DFT results

Within r²SCAN+rVV10 with HSE06 band edges, R-3c Al2O3(0001) on P-3m1 SnS2(0001) is found to have a valence offset (film less substrate) of -0.164 eV and a conduction offset (film less substrate) of 5.75 eV.
Within r2SCAN, Pt₂Pd₇ [P3̄1m] is found to have an interband ε2 (3 eV) of 9.7 and an interband ε2 (5 eV) of 4.6.
mu-Co₆Nb₇ (+1.5% axial strain in the [112̄0] direction) was studied in PET-OMat-S (machine-learned potential), where its volume equals 14.5 Å³/atom.
Within r²SCAN+U, CrInMgO₄ [P4₁22] is found to have a formation energy of -2.41 eV/atom.
CdAg₂SiSe₃S [Cm] was studied in HSE06 + SOC, where its undoped conductivity over relaxation time (900 K) equals 0.00051 ×10¹⁸ per Ω m s.
Within r2SCAN, Y4ScRu5 [P4/mmm] is found to have a formation energy of -0.33 eV/atom.
Within r2SCAN, SnCuMn₂Ge [Pmma] is found to have a volume of 16.1 Å³/atom.
EuSO₅H [P2₁/c] was studied in r2SCAN, where its bulk modulus equals 80 GPa.
Within r2SCAN, SrTiF₆·2H₂O [P2₁/c] is found to have an electrons per atom (filled shells, F 2p) of 5.6 and a band centre from the valence band top (filled shells, F 2p) of -1.94 eV.
A random alloy of Sc5Si2.25Sn0.75 [P63/mcm] was studied in r2SCAN, where its volume equals 20.6 Å³/atom.
Within r²SCAN+U, double perovskite In₂MnNiO₆ (for T = 300 K) is found to have a frequency below which heat is carried in 100 nm grains (50%) of 72 cm-1 and a frequency below which heat is carried in 100 nm grains (90%) of 307 cm-1.
Within r2SCAN, Ba5ScO6 [C2/m] is found to have a formation energy of -2.81 eV/atom.
CuCaGe₂O₆ [P2₁/c] (for T = 600 K) was studied in r2SCAN, where its lattice thermal conductivity within one 100 nm grain (a) equals 1.8 W/(m K), its lattice thermal conductivity within one 100 nm grain (b) equals 1.8 W/(m K) and its lattice thermal conductivity within one 100 nm grain (c) equals 2.2 W/(m K).
Within PBEsol, InMg₂N [P6₃/mmc] is found to have an elastic constant C33 of 101.9 GPa, an elastic constant C44 of 4.72 GPa and a Poisson's ratio (Hill average) of 0.332.
Within HSE06, Ti₅HfC₂N₄ [Pmm2] is found to have a density of states within about 0.4 eV of the Fermi level of 0.278 states/eV per atom.
Within MACE-MPA-0 (machine-learned potential), Pb₃SnSe₂Te₂ [Fmm2] is found to have a lowest optical phonon at the zone centre (negative if imaginary) of -30.83 cm⁻¹.
ScBiAg₂Se₄ [P2/m] was studied in HSE06 + SOC, where its undoped conductivity over relaxation time (600 K) equals 0.0037 ×10¹⁸ per Ω m s and its undoped conductivity over relaxation time (900 K) equals 0.088 ×10¹⁸ per Ω m s.
MgVO3 [Cmcm] (-2% biaxial strain in the (010) plane) was studied in PBEsol, where its net magnetic moment equals 0.20 μB/atom.
Ti₆O [P3̄1c] was studied in r2SCAN, where its states at the Fermi level per eV per atom of its element (Ti 3d) equals 0.58 and its states at the Fermi level per eV per atom of its element (O 2p) equals 0.008.
BaCo2Sn2 [C2/c] was studied in r2SCAN, where its mean Bader charge (Ba) equals 1.28 e, its mean Bader charge (Co) equals -0.25 e and its mean Bader charge (Sn) equals -0.39 e.
Within HSE06, C₅H₆Cl₂HgI₂N₂ [P1̄] is found to have a computed least direct gap of 4.20 eV, a computed band gap with spin-orbit coupling of 3.96 eV and a computed least direct gap with spin-orbit coupling of 3.96 eV.
Within r²SCAN+rVV10 shifted to the HSE06 gap, Ce₂PbCs₂Se₆ [C2/m] is found to have a refractive index at 589 nm (perpendicular to the ab plane) of 2.52, a refractive index at 589 nm (along b) of 3.29 and a refractive index at 589 nm (along a) of 3.38.
w-BN [P6₃mc] ((112̄0) in-plane biaxial strain of +1%) was studied in HSE06+BSE, where its binding energy of the lowest direct exciton equals 0.525 eV, its energy of the lowest bright exciton equals 9.340 eV and its refractive index at 589 nm with excitons equals 2.200. Experimentally, unstrained BN (cubic, F-43m) has a refractive index of 2.12. Experimentally, unstrained BN (hexagonal, P63/mmc) has an exciton binding energy of 130 meV.
La2S3 [Pnma] (at 300 K) was studied in r²SCAN+rVV10, where its lattice thermal conductivity equals 2.9 W/(m K), its isotopically pure lattice thermal conductivity equals 2.9 W/(m K), its lattice thermal conductivity in 100 nm grains equals 2.1 W/(m K), its lattice thermal diffusivity equals 1.8 mm²/s, its isochoric heat capacity equals 1.56 MJ/(m³ K) and its heat capacity weighted anharmonic linewidth percent of frequency equals 1.8. Experiment gives La2S3 (phase not stated) a thermal conductivity of 2.3 W/(m K) (293 K).
stannite SnCdCu₂Se₄ [I4̄2m] was studied in r2SCAN, where its specific heat at 300 K equals 0.287 J/(g K).
Within r2SCAN, ScYCF₂ [P3m1] is found to have a formation energy of -2.66 eV/atom.
Within HSE06, Li2Cr3PaN6 [C2/m] is found to have a computed band gap of 0.07 eV.
CoKRb₂F₆ [C2/m] was studied in HSE06, where its sizes of the largest moments within atomic spheres (Co) equals 3.22 μB and its sizes of the largest moments within atomic spheres (F) equals 0.10 μB.
Within r2SCAN, Ga₃MgY₄ [P4/mmm] is found to have an interband ε2 (3 eV) of 15 and an interband ε2 (5 eV) of 5.0.
Within r2SCAN, Au₃PtPd₄ [I4/mmm] is found to have a states at the Fermi level per eV per atom of its element (Pd 4d) of 0.80, a states at the Fermi level per eV per atom of its element (Pt 5d) of 1.11 and a states at the Fermi level per eV per atom of its element (Au 5d) of 0.18.
A Mg-on-Y substitution (MgY) in CuY₃O₆ [P1̄] (atomic position 2i: 0.39, 0.47, 0.73) was studied in r²SCAN with HSE06 band edges (remark: further charges may be stable), where its zero phonon line (electron capture at charge 0) equals 1.18 eV, its relaxation energy (electron capture at charge 0) equals 0.99 eV, its mean phonon energy (electron capture at charge 0) equals 45 meV, its lower bound on the Huang Rhys factor (electron capture at charge 0) equals 21.8 and its classical barrier to nonradiative capture (electron capture at charge 0) equals 0.01 eV.
Within r2SCAN, SnPdDy [Pnma] is found to have an electrons per atom (filled shells, Sn 5p) of 3.0 and a band centre from the Fermi level (filled shells, Sn 5p) of -2.64 eV.